Computed values

monoclinic GaBeTlBr4 (space group P2_1/m)
functional: r²SCAN+rVV10
volume of the conventional unit cell (Z = 2): 397.3 Å³

hexagonal SnMn3 (space group P6_3/mmc)
functional: PBE0
volume of the conventional unit cell (8 atoms): 147.4 Å³
volume per atom: 18.42 Å³